| compound | space group | theory | remark | result |
|---|---|---|---|---|
| Al₇Ca₂Si | No. 99 | r²SCAN | - | unit cell volume 205.7 Å³; number of atoms in the cell 10 |
| Ba3PBi | P-6m2 | PBE | - | unit cell volume (Z = 1) 249.1 Å³ |
| AgBa₂SbO₆ | No. 87 | MACE-MPA-0 (machine-learned potential) | - | volume of the unit cell 313.1 Å³; number of formula units Z 2 |
| TiCrLaCaO₆ | No. 7 | r2SCAN+U | - | unit cell volume (20 atoms) 230.6 Å³; volume per atom 11.53 Å³ |
| Y₄CCl₆ | No. 55 | r2SCAN+rVV10 | - | unit cell volume (22 atoms) 587.8 Å³; volume per atom 26.72 Å³ |
| Rh₂Ta | No. 63 | PBEsol | - | unit cell volume (12 atoms) 177.5 Å³ |
| antiperovskite Cu₄N | - | MACE-MPA-0 (machine-learned potential) | - | unit cell volume 57.30 Å³; number of formula units Z 1 |
| Ba2Sr5Sb3O2 | I4/mmm | r2SCAN+rVV10 | - | unit cell volume (Z = 2) 724.1 Å³ |
| MgSr₃Sb₂O₉ | No. 164 | r²SCAN | - | volume of the conventional unit cell (Z = 1) 191.0 Å³ |
| HfPdSi2 | Pmc21 | PET-OMAD-S (machine-learned potential) | - | unit cell volume (8 atoms) 127.1 Å³ |
| rock salt PbTe | - | MS2 | - | unit cell volume (8 atoms) 268.6 Å³; volume per atom 33.57 Å³ |
| Nb₅Hf₃N₈ | No. 42 | MACE-MPA-0 (machine-learned potential) | - | unit cell volume (Z = 4) 707.8 Å³; volume per atom 11.06 Å³ |
| MgMnNi6 | Fm-3m | r²SCAN | - | volume of the conventional unit cell (Z = 4) 363.5 Å³ |
| Al₃GdBC₂ | No. 186 | PBE+U | - | unit-cell volume 189.6 Å³; number of atoms in the cell 14; volume per atom 13.54 Å³ |
| Zn₅Cu₉Pd₂Sb₂ | No. 99 | r²SCAN | - | volume of the unit cell 252.5 Å³; number of formula units Z 1 |
| Mo₅W₂Ta | No. 139 | PBEsol | - | cell volume (Z = 2) 249.6 Å³ |
| Co2PtCu | P4mm | LDA | - | cell volume V 46.35 Å³; number of formula units Z 1; volume per atom 11.59 Å³ |
| LiNbO3-type TiZnO₃ | - | HSE06 | - | unit cell volume (hexagonal axes) 307.9 Å³; number of formula units Z 6 |
| Li4Mo3O11 | C2 | r²SCAN | - | conventional cell volume (Z = 2) 604.4 Å³ |
| Ca5Pb9MnSi9O33 | P-6 | r²SCAN | - | cell volume V (57 atoms) 848.7 Å³ |
| Y₅As₄Se | No. 71 | r²SCAN | - | volume of the conventional unit cell (20 atoms) 490.6 Å³ |
| pyrite-type SiAs₂ | No. 205 | r2SCAN+D4 | - | volume of the unit cell (12 atoms) 218.9 Å³ |
| Ag₄NiRh | No. 47 | HSE06 | doubtful | volume of the conventional unit cell (6 atoms) 97.16 Å³ |
| Bi2PdNpO8 | C2/m | r²SCAN | - | volume of the unit cell (Z = 2) 357.1 Å³ |